Formula & Space group & Method & Remark & Result \\
\hline
zinc blende CdSe & - & PET-OMAD-S (machine-learned potential) & - & unit cell volume (Z = 4) 225.2 Å³; volume per atom 28.14 Å³ \\
scandium ruthenium phosphide (ScRu2P2) & I4/mmm, #139 & PBEsol & - & unit cell volume 144.8 Å³; number of atoms in the cell 10 \\
cadmium zinc oxide (Cd2Zn5O7) & R3m, #160 & PBE & - & cell volume (hexagonal axes, 42 atoms) 571.5 Å³ \\
barium zinc antimonide (BaZn2Sb2) & Pnma, #62 & r²SCAN+rVV10 & - & unit cell volume (Z = 4) 547.6 Å³; volume per atom 27.38 Å³ \\
intermetallic FeAl3 & P4_2/mnm, #136 & PBE & - & conventional cell volume 250.1 Å³; number of atoms in the cell 16; volume per atom 15.63 Å³ \\
lithium aluminum carbide (LiAlC) & Pnma, #62 & r²SCAN+rVV10 & - & cell volume (12 atoms) 119.5 Å³; volume per atom 9.960 Å³ \\
potassium sodium aluminum hydride (K2NaAlH5) & Cm, #8 & r2SCAN & - & cell volume V 1067 Å³; number of formula units Z 8 \\
SbAsS2F2 & Pmn21 & SevenNet-l3i5+D3(BJ) (machine-learned potential) & doubtful: it relaxed to a cell whose proportions differ from the given one's by over 8% & volume of the conventional unit cell (Z = 2) 209.5 Å³ \\
Ge4SSe3 & Pm, #6 & rev-vdW-DF2 & - & unit cell volume 183.6 Å³; number of formula units Z 1 \\
manganese niobium oxide (MnNb2O7) & Cm, #8 & PBE+U & - & unit cell volume (Z = 6) 816.6 Å³; volume per atom 13.61 Å³ \\
rhodium gallium arsenide (Rh2GaAs) & Pmn2_1, #31 & r²SCAN+rVV10 & - & conventional cell volume (Z = 2) 119.4 Å³; volume per atom 14.93 Å³ \\
copper indium scandium oxide (Cu4In3ScO8) & P2/m, #10 & MACE-MPA-0 (machine-learned potential) & - & cell volume V (16 atoms) 225.4 Å³ \\
tantalum vanadium nitride (TaVN2) & P-6m2, #187 & MACE-MPA-0 (machine-learned potential) & - & cell volume (4 atoms) 39.77 Å³ \\
portlandite (CaH2O2) & - & rVV10 & - & unit cell volume (5 atoms) 53.89 Å³ \\
Pb3Sn3Se2Te4 & C2/m, #12 & PBEsol & - & unit-cell volume 733.8 Å³; number of formula units Z 2 \\
Mo4CdGeC2 & Amm2 & PET-MAD-S 1.6 (machine-learned potential) & - & unit cell volume 224.0 Å³; number of formula units Z 2 \\
Ag4IClBr2 & I-4, #82 & HISS & - & unit cell volume 500.2 Å³; number of formula units Z 2; volume per atom 31.26 Å³ \\
intermetallic HfZr2Ni3Ga3 & Amm2, #38 & PET-OMat-S (machine-learned potential) & - & unit cell volume 282.4 Å³; number of formula units Z 2; volume per atom 15.69 Å³ \\
Ba8Y4CuMo3O24 & I4/m, #87 & HSE06 & - & cell volume 1182 Å³; number of formula units Z 2; volume per atom 14.78 Å³ \\
intermetallic Hf2FeCo3 & P6_3/mmc, #194 & r2SCAN & - & unit cell volume (Z = 2) 167.0 Å³ \\
TiRuNiGa & P4mm & PET-OMat-S (machine-learned potential) & - & unit cell volume 54.71 Å³; number of formula units Z 1 \\
Sn2GeSi & R3m & PBEsol & - & cell volume V (hexagonal axes) 331.6 Å³; number of formula units Z 3; volume per atom 27.63 Å³ \\
hafnium tin oxide (Hf2SnO) & Fdd2, #43 & MS-PBEl & - & unit cell volume (32 atoms) 576.4 Å³ \\
Hf2TaS5Te & Cm, #8 & r²SCAN+D3(BJ) & - & unit cell volume (18 atoms) 410.6 Å³ \\
CdHg3I5Br3 & Pmm2, #25 & LDA & - & volume of the unit cell 421.8 Å³; number of formula units Z 1 \\
CsWO3F & Pmn2_1, #31 & r2SCAN & - & conventional cell volume 201.1 Å³; number of atoms in the cell 12; volume per atom 16.76 Å³ \\
Bi4Se5S & C2/m & HSEsol & - & conventional cell volume 590.8 Å³; number of formula units Z 2 \\
intermetallic PtCu5Zn6 & Immm, #71 & MACE-MPA-0 (machine-learned potential) & - & volume of the conventional unit cell (24 atoms) 319.7 Å³ \\
AuCu3-type YbIn3 & - & r2SCAN & - & conventional cell volume 97.61 Å³; number of atoms in the cell 4 \\
yttrium telluride (Y2Te5) & Cmcm, #63 & r²SCAN+rVV10 & - & unit-cell volume 827.4 Å³; number of formula units Z 4 \\
hafnium tantalum germanide (HfTaGe) & I4/mmm, #139 & r²SCAN+D3(BJ)-ATM & - & volume of the unit cell (Z = 4) 216.8 Å³ \\
hafnium platinum selenide (Hf3PtSe8) & P-3m1, #164 & rev-vdW-DF2 & - & conventional cell volume 288.7 Å³; number of atoms in the cell 12 \\